According to r²SCAN, 3R-CuInO2 has a unit-cell volume (hexagonal axes) of 164.0 Å³, a number of atoms in the cell of 12 and a volume per atom of 13.67 Å³. According to LDA, NbMoS4 (P-6m2) has a volume of the conventional unit cell of 105.1 Å³, a number of atoms in the cell of 6 and a volume per atom of 17.51 Å³. According to r2SCAN+rVV10, InAl2Se3 (C2/m) has a volume of the unit cell of 641.4 Å³ and a number of formula units Z of 4. At the r²SCAN level, K2CeCu2S4 (C2/m) shows a unit cell volume of 405.7 Å³, a number of formula units Z of 2 and a volume per atom of 22.54 Å³. At the GGA-PBEsol level, Na2CdSiS4 (I-42m) shows a unit cell volume (Z = 2) of 325.0 Å³. At the GGA-PBEsol level, InWN3 (P21/m) shows a unit cell volume of 152.4 Å³ and a number of atoms in the cell of 10. At the r2SCAN+rVV10 level, Ba6NiAg2 (Amm2) shows a conventional cell volume (36 atoms) of 1386 Å³. According to LDA, Cu2InSb (Pmn21) has a unit cell volume (8 atoms) of 139.0 Å³ and a volume per atom of 17.37 Å³. According to r²SCAN, HfTi3N4 (Cmmm) has a cell volume of 161.1 Å³ and a number of formula units Z of 2. According to GGA-PBEsol, YB6 (Pm-3m) has a volume of the conventional unit cell (Z = 1) of 67.70 Å³. According to MS0, FeAsSb (P2/m) has a unit cell volume (6 atoms) of 103.5 Å³. At the LDA level, KHgCO3F (P-6m2) shows a volume of the conventional unit cell (Z = 1) of 97.95 Å³. According to r2SCAN+rVV10, Cs3YU2Te6 (C2/m) has a volume of the conventional unit cell (24 atoms) of 973.9 Å³. According to r2SCAN+U+rVV10, K2Mn5Cl12 (C2/m) has a volume of the unit cell of 939.0 Å³, a number of formula units Z of 2 and a volume per atom of 24.71 Å³. According to r2SCAN+rVV10, AlSBr (Pca21) has a cell volume (12 atoms) of 315.7 Å³ and a volume per atom of 26.31 Å³. According to HSE06, Mg2Zn6SeSTe6 (Cm) has a volume of the unit cell of 891.8 Å³, a number of atoms in the cell of 32 and a volume per atom of 27.87 Å³. At the PET-OMat-S (machine-learned potential) level, MgZnO2 (P4/mmm) shows a volume of the unit cell of 39.77 Å³, a number of formula units Z of 1 and a volume per atom of 9.942 Å³. At the GGA-PBEsol level, LiCS2 (P21/c) shows a unit-cell volume of 269.1 Å³ and a number of atoms in the cell of 16. According to LDA, InNiSn (F-43m) has a unit cell volume (12 atoms) of 224.0 Å³. At the r²SCAN level, CuSiF6 (P-1) shows a volume of the conventional unit cell (8 atoms) of 87.28 Å³ and a volume per atom of 10.91 Å³. According to GGA-PBEsol, TiAl3 (P4/mmm) has a cell volume V (4 atoms) of 64.44 Å³. According to GGA-PBEsol, Pb2La2ZnW2O12 (R-3) has a cell volume V (hexagonal axes) of 737.9 Å³ and a number of formula units Z of 3. According to GGA-PBEsol, YSc4GaN6 (P3m1) has a unit cell volume (Z = 1) of 136.3 Å³. According to r²SCAN, La12Co6Cu (Im-3) has a volume of the conventional unit cell of 1032 Å³, a number of atoms in the cell of 38 and a volume per atom of 27.17 Å³.